1. Li4TiO4 (space group Cmcm), holes: HSE06 with spin–orbit coupling largest ratio of power factor to scattering time at room temperature 25 ×10¹⁰ W/(m K² s), largest ratio of power factor to scattering time at 600 K 36 ×10¹⁰ W/(m K² s), largest ratio of power factor to scattering time at 900 K 38 ×10¹⁰ W/(m K² s)
2. Ge4TeSe3 (space group Pmn21), (010) surface, ending in Ge over GeTeSe, from the bulk band edges: HSE06 CBM depth below vacuum 3.67 eV
3. rhombohedral Br6 In1 Pb2 Tl1 (space group #146): r2SCAN+rVV10 shifted to the HSE06 gap n_∞ 2.18, ε_∞ 4.75, n at 589 nm 2.30, long-wavelength refractive-index anisotropy 0.071, Δn at 589 nm 0.083, Abbe value 12
4. monoclinic La1 Np1 Rb2 S4 (space group #10): HSE06 calculated smallest direct band-gap energy E_g,dir 1.71 eV
5. trigonal zinc perrhenate (space group #164), electrons as charge carriers: HSE06 with spin–orbit coupling S at carrier concentration 1e+18 cm⁻³ and T = 300 K -755 uV/K, S at carrier concentration 1e+19 cm⁻³ and T = 300 K -557 uV/K, S at carrier concentration 1e+20 cm⁻³ and T = 300 K -359 uV/K, S at carrier concentration 1e+21 cm⁻³ and T = 300 K -164 uV/K
6. hexagonal Ge1 Si1 (space group #187), +1.5% biaxial strain in the (10-10) plane, other dimensions held: TASK m_e* 0.33 m₀
7. rhombohedral Au1 K3 Se2 (space group #167): r2SCAN+rVV10 shear elastic modulus 8.4 GPa, Young's modulus E 22.2 GPa, Poisson's ratio σ 0.32, density 3.85 g cm⁻³, bulk modulus 20.6 GPa, universal anisotropy factor A_U 0.17
8. Ti2Rh (space group I4/mmm), -1.5% uniaxial strain along [001]: revTPSS electronic DOS in a window of about ±0.2 eV centered on the Fermi energy 0.479 states/eV per atom, mean Fermi velocity ⟨v_F⟩ 4.018 10⁵ m/s